- CaPb3Br8 [R-3m, no. 166]: DFT-HSE06 calculated Eg^dir 3.80 eV, calculated Eg (with SOC) 3.19 eV, calculated Eg^dir (with SOC) 3.26 eV
- Cu20Zn3Be7O40 [P3m1]: DFT-HSE06 calculated Eg^dir 1.43 eV
- LiTaOsSn [F-43m]: DFT-HSE06 calculated Eg^dir 2.12 eV, calculated Eg (with SOC) 1.13 eV, calculated Eg^dir (with SOC) 1.81 eV
- Cs2ZnSiTe4 [Fddd]: r²SCAN+rVV10 calculated Eg^dir 1.61 eV, calculated Eg (with SOC) 1.54 eV
- Tl2MnBr5 [Cm, no. 8]: r²SCAN+U+rVV10 calculated Eg^dir 0.78 eV, calculated Eg (with SOC) 0.54 eV
- Li2B2Se5 [C2/c, no. 15]: DFT-HSE06 calculated Eg^dir 2.71 eV, calculated Eg (with SOC) 2.48 eV
- VCoCuAl [F-43m, no. 216]: DFT-HSE06 calculated Eg^dir 0.17 eV
- Ca2ZrSi4O12 [P21/m, no. 11]: DFT-HSE06 calculated Eg^dir 6.95 eV
- C9H6O3W [P21/m]: DFT-HSE06 calculated Eg^dir 3.63 eV, calculated Eg (with SOC) 3.49 eV, calculated Eg^dir (with SOC) 3.51 eV
- monoclinic Bi2Te2O5(TeO3)2: DFT-HSE06 calculated Eg^dir 4.20 eV, density ρ 6.76 g/cm³, signed distance to the hull of all other phases (positive above) -4 meV/atom; vs experimental value: Bi2Te2O5(TeO3)2 (chekhovichite, P21): density = 6.88 g/cm³ (measured specific gravity)
- DyCo(CN)6 [P63/mmc, no. 194]: DFT-r2SCAN (remark: 4f levels left out) calculated Eg^dir 4.88 eV
- Tl4MnBr6 [P4/mnc, no. 128]: r²SCAN+U+rVV10 calculated Eg^dir 2.77 eV, calculated Eg (with SOC) 2.48 eV
- half-Heusler ZrCoAs: DFT-HSE06 calculated Eg^dir 2.64 eV, calculated Eg (with SOC) 1.84 eV
- Cs2Pm2PaSe6 [C2/m]: DFT-HSE06 (remark: 4f levels left out) calculated Eg^dir 2.02 eV
- Sb4S5Cl2 [Pnma, no. 62]: DFT-HSE06 calculated Eg^dir 2.40 eV, calculated Eg (with SOC) 2.35 eV, calculated Eg^dir (with SOC) 2.35 eV
- W2MoSe2S4 [P3m1]: DFT-HSE06 calculated Eg^dir 1.01 eV, calculated Eg (with SOC) 0.73 eV, calculated Eg^dir (with SOC) 0.73 eV
- AsO2 [C2/c, no. 15]: DFT-HSE06 calculated Eg^dir 3.54 eV, calculated Eg (with SOC) 3.52 eV
- Tl2CO3 [C2/m, no. 12]: DFT-HSE06 calculated Eg^dir 4.01 eV, calculated Eg (with SOC) 3.47 eV, calculated Eg^dir (with SOC) 3.85 eV
- Cs2NdSmSe4 [P2/m]: DFT-HSE06 (remark: 4f levels left out) calculated Eg^dir 2.55 eV
- K2PbNp3S8 [R3m, no. 160]: DFT-HSE06 calculated Eg^dir 2.27 eV
- CuHg(SeO3)2 [P21/c, no. 14]: HSE06+D3 calculated Eg^dir 3.83 eV
- BiMgSc2O6 [R3, no. 146]: DFT-HSE06 calculated Eg^dir 1.34 eV, calculated Eg (with SOC) 1.28 eV
- Ni3O4 [Cmmm, no. 65]: DFT-HSE06 calculated Eg^dir 2.40 eV
- YSiS3 [P21/c, no. 14]: DFT-HSE06 calculated Eg^dir 3.31 eV, calculated Eg (with SOC) 3.05 eV
- KTbPdO3 [C2/m]: DFT-HSE06 (remark: 4f levels left out) calculated Eg^dir 2.77 eV
- VO2(B) [C2/m, no. 12]: DFT-HSE06 calculated Eg^dir 1.76 eV, density ρ 4.07 g/cm³, signed distance to the hull of all other phases (positive above) -28 meV/atom; vs experimental value: density = 4.05 g/cm³ (VO2(B))
- Sb2O5 [C2/c, no. 15]: DFT-HSE06 calculated Eg^dir 2.47 eV
- SrNb2Se4 [Pbcn, no. 60]: DFT-HSE06 calculated Eg^dir 1.14 eV, calculated Eg (with SOC) 1.05 eV
- K2MgThTe4 [P2/m, no. 10]: DFT-HSE06 calculated Eg^dir 1.81 eV, calculated Eg (with SOC) 1.60 eV, calculated Eg^dir (with SOC) 1.60 eV
- C2H10F7N2Ta [C2/c]: DFT-HSE06 calculated Eg^dir 7.69 eV, calculated Eg (with SOC) 7.54 eV, calculated Eg^dir (with SOC) 7.58 eV
- PbHg2TeO6 [R-3, no. 148]: DFT-HSE06 calculated Eg^dir 2.83 eV, calculated Eg (with SOC) 2.16 eV, calculated Eg^dir (with SOC) 2.76 eV
- K2NiCl4 [I4/mmm, no. 139]: DFT-HSE06 calculated Eg^dir 4.23 eV